{"formula": "monoclinic AgP3Se6", "sg": "C2", "xc": "r²SCAN+rVV10 and r²SCAN", "remark": "signs depend on the cell's orientation", "piezoelectric stress coefficient (e14) [C/m²]": -0.58, "piezoelectric stress coefficient (e16) [C/m²]": 0.91, "piezoelectric stress coefficient (e21) [C/m²]": -0.01, "piezoelectric stress coefficient (e22) [C/m²]": -2.28, "piezoelectric stress coefficient (e23) [C/m²]": -0.12, "piezoelectric stress coefficient (e25) [C/m²]": -0.21}
{"formula": "trigonal NiFeIrO6", "sg": "P-31c", "xc": "HSE06", "computed band gap [eV]": 0.00}
{"formula": "hexagonal SrAg3Cd2", "sg": "P6/mmm", "xc": "r2SCAN", "reflectance (450 nm) [%]": 64, "reflectance (550 nm) [%]": 75, "reflectance (633 nm) [%]": 80, "reflectance (650 nm) [%]": 81}
{"formula": "orthorhombic TaNbMnB4", "sg": "Imm2", "xc": "r²SCAN + spin-orbit coupling", "orbital moments (spins along a, Mn) [μB]": 0.047}